With DFT-PBE, we obtain for SrCaSTe [R3m] a unit-cell volume (hexagonal axes) of 361.5 Å³ and a number of atoms in the cell of 12.
With HSEsol, we obtain for orthorhombic TaAgAl [Imma] a unit-cell volume (12 atoms) of 191.3 Å³.
Calculations on orthorhombic Re<sub>3</sub>H [Immm] with rev-vdW-DF2 yield a unit-cell volume of 92.56 Å³ and a number of atoms in the cell of 8.
With DFT-r2SCAN, we obtain for trigonal CuTi<sub>2</sub>SbO<sub>6</sub> [P31m] a unit-cell volume (10 atoms) of 141.4 Å³ and a volume per atom of 14.14 Å³.